Simulation summary

When a (110) film of intermetallic TiW₂Mn (roughly 9 Å in thickness, outermost Ti sites occupied by Zr) is calculated with PBEsol+DMFT, the electronic specific heat coefficient is 16.616 mJ/(mol K²).

When intermetallic La₃Cu₄In₇ (C2/m) is calculated with DFT-r2SCAN, the ΔE_hull is 31 meV per atom, the energy of cohesion is 3.59 eV per atom, the electronic density of states at the Fermi level N(EF) is 0.45 per eV per atom, the bare linear specific-heat coefficient γb is 15.0 mJ/(mol K²) and the density is 7.72 g/cc.

When Mg4InGa2 (P1) is calculated with DFT-r2SCAN, the ΔE_hull is 77 meV per atom, the energy of cohesion is 2.21 eV per atom, the electronic density of states at the Fermi level N(EF) is 0.32 per eV per atom, the bare linear specific-heat coefficient γb is 5.32 mJ/(mol K²) and the density is 3.96 g/cc.

When La₂Ni₄AsPN₂ (Amm2) is calculated with PBEsol+DMFT, the electronic specific heat coefficient is 20.49 mJ/(mol K²).

When Zr3P (Pnma) is calculated with DFT-r2SCAN, the ΔE_hull is 19 meV per atom, the energy of cohesion is 6.04 eV per atom, the electronic density of states at the Fermi level N(EF) is 0.81 per eV per atom, the bare linear specific-heat coefficient γb is 7.64 mJ/(mol K²) and the density is 6.35 g/cc.

We ran DFT-r2SCAN on Tb3Ni6Ga2 (Im-3m) and found that its ΔE_hull is 0.0 meV per atom, its electronic density of states at the Fermi level N(EF) is 0.69 per eV per atom, its bare linear specific-heat coefficient γb is 18.0 mJ/(mol K²) and its density is 9.31 g/cc.

We ran DFT-r2SCAN on intermetallic Ni₅Pt₇ (Cmmm) and found that its ΔE_hull is 48 meV per atom, its energy of cohesion is 5.33 eV per atom, its electronic density of states at the Fermi level N(EF) is 0.98 per eV per atom, its bare linear specific-heat coefficient γb is 27.6 mJ/(mol K²), its density is 16.87 g/cc and its formation energy per atom including spin-orbit coupling is -0.072 eV per atom.

We ran DFT-r2SCAN on Sc₃Ru₃BP₂ (P-62m) and found that its ΔE_hull is 0.0 meV per atom, its energy of cohesion is 6.03 eV per atom, its electronic density of states at the Fermi level N(EF) is 0.19 per eV per atom, its bare linear specific-heat coefficient γb is 3.96 mJ/(mol K²) and its density is 6.69 g/cc.

We ran DFT-r2SCAN on Ba2InO3Cl (P4/nmm) and found that its lattice vibrational entropy at 50 K is 24.5 J/(mol K), its lattice vibrational entropy at 100 K is 75.6 J/(mol K), its lattice vibrational entropy at 200 K is 158.9 J/(mol K), its lattice vibrational entropy at 298 K is 218.4 J/(mol K), its lattice vibrational entropy at 600 K is 332.5 J/(mol K) and its lattice vibrational entropy at 1000 K is 420.0 J/(mol K).

We ran PBEsol+DMFT on intermetallic CoRh (Amm2) and found that its electronic specific heat coefficient is 19.910 mJ/(mol K²).

When intermetallic LaAg₂Zn₅ (Immm) is calculated with DFT-r2SCAN, the ΔE_hull is 88 meV per atom, the energy of cohesion is 2.31 eV per atom, the electronic density of states at the Fermi level N(EF) is 0.46 per eV per atom, the bare linear specific-heat coefficient γb is 8.56 mJ/(mol K²) and the density is 7.53 g/cc.

When intermetallic Nb₂Pt (I4/mcm) (at 12 gigapascals) is calculated with PBEsol+DMFT, the electronic specific heat coefficient is 7.752 mJ/(mol K²).